Q: What does r²SCAN give for Zr₂PdPt₃Al₂ (P3m1) (using the Zr₂PdNi₃Al₂ cell parameters)?
A: The phonon-limited basal-plane resistivity at room temperature is 15.54 μΩ cm, the e-ph resistivity at room temperature (I ∥ c) is 27.20 μΩ cm, the EPC constant λ is 0.338 and the electronic mean free path ℓ at room temperature is 7.594 nm.

Q: What does r²SCAN give for Y₂Pt₃Cu (R3̄m)?
A: The phonon-limited basal-plane resistivity at room temperature is 34.42 μΩ cm, the e-ph resistivity at room temperature (I ∥ c) is 16.94 μΩ cm, the EPC constant λ is 0.339 and the electronic mean free path ℓ at room temperature is 5.908 nm.

Q: What does r²SCAN give for Pd2Cu (P63/mmc)?
A: The phonon-limited basal-plane resistivity at room temperature is 6.251 μΩ cm, the e-ph resistivity at room temperature (I ∥ c) is 8.503 μΩ cm, the EPC constant λ is 0.232 and the electronic mean free path ℓ at room temperature is 12.61 nm.

Q: What does GGA-PBEsol give for Ti₃Ru (P4/mmm)?
A: The phonon-limited basal-plane resistivity at room temperature is 30.82 μΩ cm, the e-ph resistivity at room temperature (I ∥ c) is 47.84 μΩ cm, the EPC constant λ is 0.793 and the electronic mean free path ℓ at room temperature is 2.729 nm.

Task: estimate the r²SCAN result for Nb₂C (P3̄m1).
Answer: phonon-limited basal-plane resistivity at room temperature 24.73 μΩ cm, e-ph resistivity at room temperature (I ∥ c) 20.48 μΩ cm, EPC constant λ 0.209 and electronic mean free path ℓ at room temperature 12.80 nm
Experimentally, Nb2C (hcp, P63/mmc) has a resistivity of 65 μΩ cm (298 K).